{"compound": "WY2O6", "space_group": "P212121, #19", "method": "r2SCAN", "magnetic moment per formula unit [μB]": 0.00}
{"compound": "Cr3Rb3TeS5", "space_group": "Cm, #8", "method": "r2SCAN", "remark": "another spin order may be lower", "net magnetic moment [μB/formula unit]": 9.0}
{"compound": "3C-RuBaO3", "method": "LDA", "total spin moment [μB/formula unit]": 1.04}
{"compound": "PdLiNa", "space_group": "Pnma, #62", "method": "r2SCAN", "net moment [μB/formula unit]": 0.00}